Calculated properties

## BaIn2(P2O7)2 (C2/c), at 600 K
r²SCAN results
frequency below which heat is carried (50%): 56 cm-1
frequency below which heat is carried (90%): 291 cm-1

## MnZr4(PO4)6 (R-3)
r2SCAN+U results
rms displacement at 298 K (O, c): 0.111 Å
rms displacement at 298 K (O, perpendicular to c): 0.109 Å